First-principles data

| Compound | Symmetry | Case | Method | Remark | Result |
|---|---|---|---|---|---|
| SrGdSi4N7 | No. 186 | - | r²SCAN | - | volume per atom 12.0 Å3/atom |
| MgAg2Zn9 | P6/mmm | - | r²SCAN | - | ε2^inter(0.5 eV) 70; ε2^inter(0.75 eV) 56; ε2^inter(1 eV) 55; ε2^inter(1.25 eV) 44; ε2^inter(1.5 eV) 35; ε2^inter(2 eV) 29 |
| Ge2SiC | No. 156 | - | r²SCAN | - | lowest optical-branch frequency at the BZ center (negative for an imaginary mode) 62.35 cm^-1 |
| Y3SnSe2(10-1) surface | No. 15 | - | r²SCAN | - | non-dissociative NH3 adsorption energy with the r2SCAN functional -1.05 eV |
| Zr5MoZn4 | P4/mmm | - | r²SCAN | - | PDOS(EF) of zirconium 4d orbitals per eV per atom of Zr 0.62; PDOS(EF) of molybdenum 4d orbitals per eV per atom of Mo 0.93; PDOS(EF) of zinc 3d orbitals per eV per atom of Zn 0.011 |
| Mo2MnSnN | No. 123 | - | r²SCAN with spin–orbit coupling | - | mL(Mn) with spins along the a direction 0.030 μ_B |
| Fm-3m Ar(111) on P-6m2 GaSe(0001) | - | - | r²SCAN+rVV10 with HSE06 band edges | - | valence band step from GaSe to Ar -5.59 eV; conduction band step from GaSe to Ar 3.04 eV |
| m-hafnium oxide | - | Al-S pair (Al_Hf–S_O) | PBE0 | a level of Al_Hf–S_O may be missing | transition level ε(3+/1-) measured from the VBM 2.78 eV |
| MgZr(SO4)3 | R3c | - | r²SCAN | - | energy above the convex hull 0.0 meV atom⁻¹; E_coh per atom 5.06 eV/atom; crystallographic density Dx 2.70 g/cm^3 |
| Ca3ZnIn | No. 63 | - | r²SCAN | - | modulus of rigidity 18.7 GPa; tensile modulus 46.3 GPa; Poisson's coefficient ν 0.24; crystallographic density Dx 3.35 g/cm^3; bulk modulus of elasticity 29.2 GPa; universal elastic anisotropy (AU) 1.1 |
| Lu3Y5O12 | No. 1 | - | r²SCAN shifted to the HSE06 gap | - | refractive index extrapolated to infinite wavelength 1.90; ε∞ 3.61; RI at 589 nm 1.93; double refraction at long wavelengths 0.001; birefringence (λ = 589 nm) 0.002; Vd 46 |
| discandium carbide (0001) [P-3m1] grown on zinc(0001) [P6_3/mmc] | - | - | r²SCAN+rVV10 | - | work per unit area to separate the interface into two free surfaces 2.26 J/m^2; minimum distance across the interface d_min 2.80 Å; work function of Sc2C minus that of Zn -0.344 eV |
| K2ZnSb(SH)S3 | P-1 | - | r²SCAN | - | mean Bader atomic volume of potassium 21.9 Å3; mean Bader atomic volume of zinc 13.3 Å3; mean Bader atomic volume of antimony 25.7 Å3; mean Bader atomic volume of hydrogen 7.4 Å3; mean Bader atomic volume of sulfur 33.2 Å3 |
| orthorhombic lithium gallium selenide | - | - | r²SCAN's bands fitted to HSE06's (with spin-orbit coupling) | - | bandgap of the input band structure (HSE06 with SOC) 3.08 eV |
| Ca2Ge3O8 | C2/m | interstitial H | r²SCAN with HSE06 band edges | further charges may be stable | transition level ε(1+/1-) measured from the VBM 4.26 eV; transition level ε(1+/1-) measured down from the CBM 0.80 eV |
| CaMnF6 | No. 148 | -4.5% uniaxial strain along [0001] | HISS | - | max. atomic spin moment ms 2.650 μ_B; strain energy Es 2.973 meV atom⁻¹; uniaxial stress (tension positive) -1.252 GPa |
| BaZn | Pm-3m | (211) surface | r²SCAN | - | γ_surf 0.48 J/m^2 |
| Ti3RhPtIn3 | No. 174 | - | r²SCAN | - | resistivity × MFP, worst axis 49.9 ×10⁻¹⁶ Ω m²; charge-current spin polarization Pj 3 % |
| In3GaP2As2 | No. 35 | - | PET-OMat-S (machine-learned potential) | - | E_f -0.25 eV/atom |
| cubic diamond (carbon) | - | O-S pair (O_C–S_C) | HSE06 | O_C–S_C(-2) has rearranged away from the named sites | E_bind for EF at the CBM (positive if bound) 5.90 eV |
| KLiPbS2 | No. 12 | - | r²SCAN+rVV10 | elastically unstable | elastic constant C11 27.2 GPa; elastic constant C12 13.7 GPa; elastic constant C13 4.2 GPa; elastic constant C22 50.7 GPa; elastic constant C23 16.1 GPa; elastic constant C33 41.4 GPa |
| AgHg2GaSe4 | No. 121 | - | r²SCAN+rVV10 | - | position of the reflectivity dip 430 nm; minimum reflectance of the dip 26 % |
| LaSbSe | No. 129 | - | r²SCAN+rVV10 | - | abs. cross section per particle volume (small sphere in water, 400–700 nm) 20 μm²/μm³ |
| SrLaMgTaO6 | No. 7 | - | r²SCAN | - | n(O 2p) per atom summed over filled states 5.0; O 2p-band center vs. VBM (occupied states) -1.68 eV |
| CoNiAgCu | No. 25 | - | GGA-PBEsol | - | polycrystalline Poisson's ratio ν (Hill average) 0.350; vL (polycrystal) 5.057 km/s; vt (polycrystal) 2.428 km/s; elastic-constant Debye temperature TD 352.0 K |
| MgHgTe2 | I-42d | - | HSE06 | - | computed band gap Eg 1.63 eV |
| ZrRuCoGa | F-43m | - | HSE06 | doubtful: it includes the strain energy of another functional's geometry | E_f -0.58 eV/atom |
| TaNbRu4Ni2 | No. 139 | - | SevenNet-0 (machine-learned potential) | - | E_f -0.14 eV/atom |
| Hf3Cu4Sn4 | I-42m | - | r²SCAN | - | volume per atom 20.8 Å3/atom |
| Co2Al2Si | P-3m1 | - | r²SCAN, for the best-conducting or the mean polarisation | above a zero of ε1 at 1.95 eV that is too damped to count | energy of the lowest-lying plasmon mode for the most conducting or the mean polarization 19.60 eV |
| Hf3O3N2(100) surface | No. 63 | Hf3O3N2 termination above Hf3O3N2, from the bulk band edges | r²SCAN | - | conduction band minimum below the vacuum level 1.79 eV |
| BiIrO4(100) surface | No. 14 | O termination above Bi | r²SCAN | - | work function 4.92 eV |